Compound & Space group & Case & Functional & Remark & Result \\
\hline
Mg3Pd3In & R-3m & - & MS0 & - & near-Fermi-level density of states (DOS, window half-width ≈ 0.2 eV) 0.359 states/eV per atom \\
BaAg$_2$Sb$_2$ & P4/nmm & - & PBEsol+D3(BJ) & - & near-Fermi-level density of states (DOS, window half-width ≈ 0.2 eV) 0.345 states/eV per atom \\
Ag$_2$HgSnSe$_2$Te$_2$ & Fmm2 & - & DFT-PBEsol & - & near-Fermi-level density of states (DOS, window half-width ≈ 0.2 eV) 0.115 states/eV per atom; Voigt–Reuss–Hill shear modulus 13.09 GPa; isotropic Young's modulus in the Voigt–Reuss–Hill (VRH) scheme 36.04 GPa; Poisson's ratio (Hill) 0.376; aggregate compressional wave velocity V$_P$ 3.172 km s⁻¹; transverse wave speed c$_T$ in a polycrystalline solid 1.414 km s⁻¹ \\
FeGeAl & I4mm & - & DFT-r2SCAN & - & near-Fermi-level density of states (DOS, window half-width ≈ 0.2 eV) 0.190 states/eV per atom; mean Fermi velocity ⟨v$_F$⟩ 5.494 10⁵ m/s; spin polarization P close to the Fermi level 99.99 %; Voigt–Reuss–Hill shear modulus 89.76 GPa; isotropic Young's modulus in the Voigt–Reuss–Hill (VRH) scheme 225.3 GPa; elastic stiffness constant C$_{11}$ 219.5 GPa \\
Nb5Cr4Fe & P4/mmm & (110) surface, 8.6 Å film & HSE03 & - & near-Fermi-level density of states (DOS, window half-width ≈ 0.2 eV) 0.701 states/eV per atom; spin polarization P close to the Fermi level -26.38 %; largest on-site spin moment 3.342 μB \\
GaAlNBi & P3m1 & on the lattice of GaAlNSb & DFT-HSE06 & - & near-Fermi-level density of states (DOS, window half-width ≈ 0.2 eV) 0.266 states/eV per atom; mean Fermi velocity ⟨v$_F$⟩ 6.651 10⁵ m/s \\
Ti$_4$RuPd & P4/mmm & -3% biaxial strain in the (001) plane & HISS & doubtful: the average over energy may be far from the value at the Fermi level itself, and can even change the other way & near-Fermi-level density of states (DOS, window half-width ≈ 0.2 eV) 0.598 states/eV per atom \\
BaAu & Pnma & - & DFT-r2SCAN & - & near-Fermi-level density of states (DOS, window half-width ≈ 0.2 eV) 0.634 states/eV per atom \\
La6RuSn2 & P-62m & (10-10) surface, 21.8 Å film & r²SCAN+SOC & - & near-Fermi-level density of states (DOS, window half-width ≈ 0.2 eV) 1.022 states/eV per atom \\
hexagonal VB$_2$ & - & - & HLE17 & - & near-Fermi-level density of states (DOS, window half-width ≈ 0.2 eV) 0.429 states/eV per atom; mean Fermi velocity ⟨v$_F$⟩ 4.307 10⁵ m/s \\
Gd$_2$C & R-3m & - & PBEsol+SOC & - & near-Fermi-level density of states (DOS, window half-width ≈ 0.2 eV) 0.704 states/eV per atom; largest on-site spin moment 6.936 μB; largest orbital moment magnitude on any atom 0.007 μB \\
body-centered tetragonal Sn & I4/mmm & - & r²SCAN+rVV10 & - & near-Fermi-level density of states (DOS, window half-width ≈ 0.2 eV) 0.494 states/eV per atom; mean Fermi velocity ⟨v$_F$⟩ 16.41 10⁵ m/s \\
VAu$_2$ & P6/mmm & on the lattice of NbAu2 & DFT-r2SCAN & - & near-Fermi-level density of states (DOS, window half-width ≈ 0.2 eV) 1.345 states/eV per atom; mean Fermi velocity ⟨v$_F$⟩ 2.662 10⁵ m/s; spin polarization P close to the Fermi level 57.89 %; largest on-site spin moment 2.489 μB \\
Ni$_2$AuCu$_3$ & P4/mmm & - & DFT-PBEsol & - & near-Fermi-level density of states (DOS, window half-width ≈ 0.2 eV) 0.690 states/eV per atom \\
TiPt4Cu & F-43m & - & DFT-HSE06 & - & near-Fermi-level density of states (DOS, window half-width ≈ 0.2 eV) 0.372 states/eV per atom \\
Nb$_4$B$_2$SnAs & P-6m2 & - & HISS & - & near-Fermi-level density of states (DOS, window half-width ≈ 0.2 eV) 0.298 states/eV per atom \\
Sc$_2$HfInC & P4/mmm & +0.5% uniaxial strain along [110] & DFT-HSE06 & - & near-Fermi-level density of states (DOS, window half-width ≈ 0.2 eV) 0.324 states/eV per atom; strain-induced change in total energy 0.318 meV/atom; uniaxial stress (tension positive) 1.097 GPa \\
Ni$_2$AuInSb & P3m1 & (11-20)-oriented surface, 4.2 Å film & DFT-HSE06 & doubtful & near-Fermi-level density of states (DOS, window half-width ≈ 0.2 eV) 0.513 states/eV per atom \\
NbPd$_7$ & I4/mmm & (100)-oriented surface, 3.9 Å film & vdW-DF3-opt1 & - & near-Fermi-level density of states (DOS, window half-width ≈ 0.2 eV) 0.703 states/eV per atom \\
Ni$_4$PtAl$_3$ & P4/mmm & - & WC & - & near-Fermi-level density of states (DOS, window half-width ≈ 0.2 eV) 0.435 states/eV per atom \\
MnAu$_2$Ga & Fm-3m & - & OFR2 & - & near-Fermi-level density of states (DOS, window half-width ≈ 0.2 eV) 0.398 states/eV per atom; mean Fermi velocity ⟨v$_F$⟩ 8.241 10⁵ m/s; spin polarization P close to the Fermi level -22.97 %; largest on-site spin moment 3.909 μB \\
Ag$_2$Si & P4/nmm & - & vdW-DF3-opt1 & - & near-Fermi-level density of states (DOS, window half-width ≈ 0.2 eV) 0.396 states/eV per atom \\
MgCuAl & Imma & at 20 GPa & r²SCAN+D3(BJ)-ATM & - & near-Fermi-level density of states (DOS, window half-width ≈ 0.2 eV) 0.181 states/eV per atom \\
SrAg2Pt & Cmcm & - & DFT-r2SCAN & - & near-Fermi-level density of states (DOS, window half-width ≈ 0.2 eV) 0.306 states/eV per atom \\